Formula & Space group & Functional & Result \\
\hline
LiPuO3 & Pnma & r²SCAN+U & plutonium site moment 2.77 μ_B \\
EuTc(PO4)2 & C2/m & r2SCAN & europium site moment 6.52 μ_B; technetium site moment -1.52 μ_B \\
Rb4Ac3NpTe8 & R-3m & r²SCAN+rVV10 & neptunium site moment 3.87 μ_B \\
MgNiFe4O8 & C2/m & r²SCAN+U & nickel site moment 1.64 μ_B \\
Ba2Cu3O4I2 & I4/mmm & r2SCAN & oxygen site moment 0.07 μ_B \\
BaYOsO6 & P312 & r2SCAN & osmium site moment 0.42 μ_B \\
VCrFeSi & F-43m & r2SCAN & vanadium site moment -0.67 μ_B; chromium site moment 1.07 μ_B; iron site moment 0.64 μ_B \\
cubic elpasolite Cs2NaGdF6 & - & r2SCAN & gadolinium site moment 6.83 μ_B \\
Co2Ni2Pt5 & C2/m & r2SCAN & cobalt site moment 2.22 μ_B; nickel site moment 0.95 μ_B \\
CoNi14Pt & Amm2 & r2SCAN & cobalt site moment 2.04 μ_B; platinum site moment 0.36 μ_B \\
AgMnV2O7 & C2 & r²SCAN+U & manganese site moment 3.36 μ_B; vanadium site moment 0.07 μ_B \\
EuAsO3 & P21/m & r2SCAN & europium site moment 6.22 μ_B \\
Rb5IrO6 & C2/m & r2SCAN & iridium site moment 0.78 μ_B \\
Li4Fe3Sb(PO4)4 & P1 & r²SCAN+U & antimony site moment -0.10 μ_B \\
YSc2Au & Cmcm & r2SCAN & yttrium site moment 0.21 μ_B; scandium site moment 0.22 μ_B; gold site moment 0.03 μ_B \\
Ba2EuIrO6 & C2/m & r2SCAN & europium site moment 6.05 μ_B; iridium site moment -0.92 μ_B \\